Calculated properties

Compound, Symmetry, Theory, Mean first-shell distance at the Sc site [Å]
monoclinic KSc₂NbO₆, C2/m, r2SCAN meta-GGA, 2.270